First-principles data

formula; space group; system; theory; remark; result; measured
PdAu2O4; No. 130; -; r²SCAN; -; states at the Fermi level 0.096 per eV per atom; -
Mo3P in contact with InP (110); -; -; r2SCAN with HSE06 band edges; this method failed its lab check; "electron barrier 0.33 eV; hole barrier 1.01 eV"; -
Ga8BiAs7; F-43m; -; r²SCAN; -; bulk modulus 67 GPa; -
Cu3VTe3S; No. 160; substitutional Cr on the Cu site (Cr_{Cu}), under the most favorable growth conditions for the defect; r2SCAN with HSE06 band edges; -; "formation energy with Fermi level at valence band top (charge +1) 1.40 eV; formation energy with Fermi level at valence band top (charge 0) 1.42 eV; formation energy with Fermi level at valence band top (charge -1) 2.27 eV"; -
Si2BAs; No. 81; -; r²SCAN; -; volume 16.2 Å³ per atom; -
C4H14Cl2CoN2O6; No. 14; -; PBEsol+DMFT; -; "largest lasting moment of a d shell in the paramagnet 2.867 μB; largest instantaneous moment of a d shell 2.890 μB"; -
BaSrAu2As2; No. 164; -; HSE; -; computed band gap with spin-orbit coupling 0.00 eV; -
CsBa3Ni8Ge2As6; No. 123; -; r²SCAN; -; "density 6.40 g/cm³; energy above competing phases 39 meV/atom; cohesive energy 4.06 eV/atom; states at Fermi level 0.65 per eV per atom"; -
Rb2TeSe4; C2/m; -; HSE06 + SOC; -; "undoped Seebeck coefficient (best conducting, 900 K) -780 μV/K; undoped Seebeck coefficient (second, 900 K) 694 μV/K; undoped Seebeck coefficient (third, 900 K) 259 μV/K"; -
CaLa2Zn6; No. 191; uniaxially strained by +0.75% along [0001]; PET-OMat-S (machine-learned potential); -; volume 22.9 Å³ per atom; -
Ba5Co5O13F; Cc; -; r2SCAN+U; -; "hole mass (along b) 9.4 m_e; hole mass (along a) 20 m_e"; -
AgZnAsO4; No. 82; substitutional F on the O site (F_{O}), μi fixed by the host's decomposition phases; r2SCAN with HSE06 band edges; -; "formation energy with Fermi level at valence band top (charge +1) -0.19 eV; formation energy with Fermi level at valence band top (charge 0) 2.13 eV; formation energy with Fermi level at valence band top (charge -1) 3.95 eV"; -
C20H20CoN2O8; P-1; -; r2SCAN+rVV10; -; distance to the next valence band of its spin 0.12 eV; -
Ca5Ga5Sn; No. 187; -; r²SCAN; -; "absorption of a small sphere in water (400 to 700 nm) 15 μm²/μm³; absorption of a small sphere in water (700 to 1350 nm) 4.0 μm²/μm³"; -
amorphous Al0.43Si0.34Y0.23O1.67; -; -; a learned potential; -; "density 3.255 g/cm³; number density 76.615 atoms/nm³; mean coordination of the cations 4.729"; -
Pd2AuGa; No. 123; -; r²SCAN; -; "electrons per atom (filled shells, Ga 4p) 2.1; band centre from the Fermi level (filled shells, Ga 4p) -4.43 eV"; -
C2H5N3OS; No. 14; -; r2SCAN+rVV10; -; "mean Bader basin volume (C) 6.8 Å³; mean Bader basin volume (H) 3.4 Å³; mean Bader basin volume (O) 17.1 Å³; mean Bader basin volume (N) 13.6 Å³; mean Bader basin volume (S) 32.0 Å³"; -
MoNiPt14; No. 123; -; r²SCAN; -; states at the Fermi level 1.14 per eV per atom; -
sulfur(VI) oxide; No. 19; -; r²SCAN; -; "density 2.38 g/cm³; energy above competing phases -185 meV/atom; cohesive energy 3.99 eV/atom"; SO3 (phase not stated): density = 2.29 g/cm³ (298 K), cohesive energy = 3.8369 eV per atom (298 K)
CaMgPF; No. 129; -; SCAN+rVV10; -; electron effective mass 0.41 electron masses; -
Na2BaTa2O7; No. 139; -; r2SCAN shifted to the HSE06 gap; -; "onset of direct absorption at 1 per μm 4.81 eV; computed onset above band gap 1.25 eV; onset of direct absorption at 10 per μm 5.00 eV; direct absorption at 589 nm 0.00 per μm; efficiency of an ideal solar cell 0.5 μm thick by direct absorption 0.0 %"; -
PbAl2HfO6; No. 38; -; vdW-DF-cx; -; electron effective mass 0.73 electron masses; -
LiO2Cl; No. 63; -; r2SCAN+D4; -; "lowest optical phonon at the zone centre (negative if imaginary) 51.48 cm⁻¹; mean electronic relative permittivity 2.611; long-wavelength refractive index (mean over directions) 1.616"; -
Ra (100) (Im-3m)/BaTiF6 (10-10) (R-3m) interface; -; -; r2SCAN+rVV10; this method failed a lab check: work of separation; work of separation 1.07 J/m²; -
Y4Ni3C5; No. 12; -; r²SCAN; -; resistivity times mean free path along worst axis 43.1 ×10⁻¹⁶ Ω m²; -
KLaSrF6; No. 143; -; HSE; -; "elastic constant C33 111.4 GPa; elastic constant C44 28.46 GPa; Poisson's ratio (Hill average) 0.272; longitudinal speed of sound in a polycrystal 4.592 km/s; transverse speed of sound in a polycrystal 2.569 km/s; elastic Debye temperature 342.1 K"; -
ScCu2Si2; No. 139; neutral Sc vacancy (V_{Sc}), supercell size: 25 atoms; r²SCAN; -; density of states within about 0.4 eV of the Fermi level 0.269 states/eV per atom; -
Ba2La2ZnW2O12; No. 148; hole carriers; r2SCAN + SOC; The holes are so heavy that they may hop rather than move in bands, which the calculation assumes; "Seebeck coefficient at 900 K (doping 1e+18 per cm³) 842 μV/K; Seebeck coefficient at 900 K (doping 1e+19 per cm³) 644 μV/K; Seebeck coefficient at 900 K (doping 1e+20 per cm³) 445 μV/K; Seebeck coefficient at 900 K (doping 1e+21 per cm³) 245 μV/K"; -
Zn2ZrTiTe6; Pm; no spin; r2SCAN+rVV10; -; "density 5.79 g/cm³; cohesive energy 3.65 eV/atom; states at Fermi level 0.196 per eV per atom"; -
K3Li2PtF9; P-3m1; -; r2SCAN shifted to the HSE06 gap; -; "refractive index at 589 nm (across c) 1.53; refractive index at 589 nm (along c) 1.55"; -
Na4FeAl3O8; No. 1; -; r2SCAN+U; -; "energy above hull 15 meV/atom; density 2.93 g/cm³"; -
Mg2Cu5Zn; No. 123; -; r²SCAN; -; "plasma frequency 8.42 eV; rms Fermi velocity 11.3 ×10⁵ m/s; resistivity times mean free path 8.00 ×10⁻¹⁶ Ω m²; lowest plasma frequency 8.26 eV; highest plasma frequency 8.50 eV; resistivity times mean free path along best axis 7.81 ×10⁻¹⁶ Ω m²"; -